formula  symmetry  method  remark  result
PbCd4S3Se2  C2/m  PET-OMAD-S (machine-learned potential)  -  volume of the unit cell (Z = 2) 437.9 Å³
ZnFeTe2  P-3m1  PET-OMat-S (machine-learned potential)  -  unit cell volume 80.77 Å³; number of formula units Z 1
MgGeN2  R3m  r²SCAN  -  cell volume (hexagonal axes, Z = 3) 143.1 Å³
BaLa₄Si₃O₁₃  #173  r²SCAN  -  unit cell volume 607.7 Å³; number of atoms in the cell 42
CoNi₃Al₈  #221  EAM (force field)  -  unit cell volume 178.9 Å³; number of formula units Z 1; volume per atom 14.91 Å³
MgCdZn₂O₄  #6  PBE  -  conventional cell volume 135.2 Å³; number of atoms in the cell 8
MgIn₂Se₄  #227  r2SCAN+D3(BJ)  -  unit cell volume (56 atoms) 1432 Å³; volume per atom 25.58 Å³
Ba₂Pb₂Hf₃ZrO₁₂  #115  r²SCAN  -  conventional cell volume 288.3 Å³; number of atoms in the cell 20
PtS2  P-3m1  rev-vdW-DF2  -  unit cell volume (3 atoms) 55.68 Å³
ScBi2Sb  Cmc21  MACE-MPA-0 (machine-learned potential)  doubtful: it relaxed to a cell whose proportions differ from the given one's by over 8%  unit-cell volume (16 atoms) 443.4 Å³
GaAlSb2  P3m1  PBEsol  -  conventional cell volume (4 atoms) 115.8 Å³
CaMg₂Bi₂  #164  r2SCAN0  -  cell volume V (5 atoms) 149.1 Å³
Ti4Pt4SiGe3  P-43m  MACE-MPA-0 (machine-learned potential)  -  unit cell volume 213.1 Å³; number of formula units Z 1; volume per atom 17.75 Å³
Rb₃ScBr₆  #148  PBEsol  -  conventional cell volume (hexagonal axes, Z = 3) 1128 Å³
Ca₃Pd₂  #148  r²SCAN  -  volume of the unit cell (hexagonal axes) 1163 Å³; number of formula units Z 9; volume per atom 25.85 Å³
Cs₂Au  #140  r²SCAN  -  cell volume 660.0 Å³; number of formula units Z 4